Computed values

Calculations on ordered Rb0.5Li0.5O (space group P21/c, no. 14) with derived from HSE06, and from the study of self-trapping (r2SCAN, with the carrier's self-interaction removed) yield a calculated band gap less the depth of the self-trapped hole's level of 1.46 eV.